| formula | symmetry | case | functional | remark | formation energy with the Fermi level at midgap [eV] |
|---|---|---|---|---|---|
| L-SbOF | Pnma | O vacancy, in the growth that favours it most | r2SCAN+rVV10 with HSE06 band edges | further charges may be stable | 1.57 |
| alpha-Al4SiC4 | - | aluminum on the silicon site (AlSi), at the allowed chemical potentials that minimize its formation energy | r2SCAN with HSE06 band edges | - | 0.04 |
| Ag2BeSnS4 | I-4 | tin vacancy defect (VSn), at the allowed chemical potentials that minimize its formation energy | r2SCAN with HSE06 band edges | further charges may be stable | 2.68 |
| Ag2Al2Te3Se | C2 | selenium on the tellurium site (SeTe), 4c site at fractional coordinates (0.25, 0.73, 0.73), growth optimized for forming this defect | r2SCAN+rVV10 with HSE06 band edges | - | 0.11 |
| Ga3AlN4 | P-43m | Ga on Al's site, in the growth that favours it most | r2SCAN with HSE06 band edges | - | 0.04 |
| ordered Mg0.25Hg0.75S | P-43m | lanthanum incorporated on the mercury sublattice (LaHg), at the allowed chemical potentials that minimize its formation energy | r2SCAN+rVV10 with HSE06 band edges | - | 0.78 |
| Ba2MgSi2O7 | P-421m | N on O's site, site 2c at 0 0.5 0.86, in the growth that favours it most | r2SCAN with HSE06 band edges | - | 1.62 |
| RbDyO2 | R-3m | Dy vacancy, in the growth that favours it most | r2SCAN with HSE06 band edges | - | 1.44 |
| ordered Mg0.75Cd0.25Te | P-4m2 | cobalt incorporated on the magnesium sublattice (CoMg), defect at 2f (0.5, 0.5, 0.25), synthesis conditions under which it forms most readily | r2SCAN+rVV10 with HSE06 band edges | - | 0.57 |
| antifluorite dicalcium germanide | - | arsenic incorporated on the germanium sublattice (AsGe), at the allowed chemical potentials that minimize its formation energy | r2SCAN with HSE06 band edges | - | -0.51 |
| ordered Mg0.2Zn0.8S | P3m1 | lithium incorporated on the magnesium sublattice (LiMg), 1a (0, 0, 0), allowed μi giving the lowest defect ΔHf | r2SCAN with HSE06 band edges | further charges may be stable | -0.22 |
| cubic perovskite cesium calcium fluoride | - | barium incorporated on the cesium sublattice (BaCs), at the allowed chemical potentials that minimize its formation energy | r2SCAN with HSE06 band edges | further charges may be stable | -2.22 |
| MgGa2SnAs4 | I-42m | tin on the gallium site (SnGa), at the allowed chemical potentials that minimize its formation energy | r2SCAN+rVV10 with HSE06 band edges | - | -0.04 |
| Cd2SeS | P3m1 | S on Cd's site, site 1b at 1/3 2/3 0.48, in the growth that favours it most | r2SCAN+rVV10 with HSE06 band edges | - | 2.06 |
| 15R-silicon carbide | R3m | silicon on the carbon site (SiC), 3a (0, 0, 0.05), allowed μi giving the lowest defect ΔHf | r2SCAN with HSE06 band edges | - | 3.76 |
| wurtzite-stannite Cu2CdSiS4 | - | silicon on the copper site (SiCu), at the allowed chemical potentials that minimize its formation energy | r2SCAN with HSE06 band edges | - | 2.70 |
| hafnium oxide | P4_2/nmc | europium incorporated on the hafnium sublattice (EuHf), at the allowed chemical potentials that minimize its formation energy | r2SCAN with HSE06 band edges | further charges may be stable | -0.22 |
| gallium phosphide | - | native phosphorus interstitial (P_i), at the allowed chemical potentials that minimize its formation energy | r2SCAN with HSE06 band edges | - | 3.88 |
| wurtzite aluminum antimonide | P6_3mc | nitrogen incorporated on the antimony sublattice (NSb), at the allowed chemical potentials that minimize its formation energy | r2SCAN+rVV10 with HSE06 band edges | - | 3.02 |
| BiTaO4 | Pnna | interstitial H, in the growth that favours it most | r2SCAN with HSE06 band edges | - | 0.15 |
| Sr3Ga2P4 | C2/c | Ga vacancy, in the growth that favours it most | r2SCAN with HSE06 band edges | - | 1.81 |
| InAl2Sb3 | Cc | carbon incorporated on the antimony sublattice (CSb), 4a (0.13, 0.26, 0.87), allowed μi giving the lowest defect ΔHf | r2SCAN+rVV10 with HSE06 band edges | - | 1.74 |
| K2Zn(H2P2O7)2·2H2O | P-1 | barium incorporated on the potassium sublattice (BaK), at the allowed chemical potentials that minimize its formation energy | r2SCAN with HSE06 band edges | - | 1.07 |
| Rb2Hg3S4 | Ibam | native rubidium interstitial (Rb_i), at the allowed chemical potentials that minimize its formation energy | r2SCAN+rVV10 with HSE06 band edges | further charges may be stable | 1.98 |
| Bi(HSeO3)(SeO3) | Cc | O vacancy, site 4a at 0.22 0.33 0.62, in the growth that favours it most | r2SCAN+rVV10 with HSE06 band edges | further charges may be stable | 1.35 |
| CaMg2N2 | P-3m1 | C on N's site, in the growth that favours it most | r2SCAN with HSE06 band edges | - | 1.86 |
| ordered GaAs0.75P0.25 | P-43m | gallium vacancy defect (VGa), at the allowed chemical potentials that minimize its formation energy | r2SCAN with HSE06 band edges | - | 2.44 |
| RbGaCr2O8 | C2/m | barium incorporated on the rubidium sublattice (BaRb), at the chemical potentials of the host's decomposition phases | r2SCAN with HSE06 band edges | further charges may be stable | 0.27 |
| Mg2CdZnO4 | I-42m | magnesium on the zinc site (MgZn), at the allowed chemical potentials that minimize its formation energy | r2SCAN with HSE06 band edges | - | 0.18 |
| silver tetraiodomercurate | P-42m | iodine vacancy defect (VI), at the chemical potentials of the host's decomposition phases | r2SCAN+rVV10 with HSE06 band edges | - | 1.06 |
| Cu2InAlTe4 | I-42m | magnesium incorporated on the aluminum sublattice (MgAl), at the allowed chemical potentials that minimize its formation energy | r2SCAN+rVV10 with HSE06 band edges | - | 0.16 |
| BaCa(CO3)2 | P21/m | interstitial Ca, in the growth that favours it most | r2SCAN with HSE06 band edges | further charges may be stable | 5.21 |